Simulation summary

Compound & Space group & Method & Average volume per atom [A^3/atom] \\
\hline
GeMg$_{2}$O$_{4}$Zn & #25 & rVV10 & 11.6 \\
AlSc$_{4}$Ti & #65 & r2SCAN meta-GGA & 21.8 \\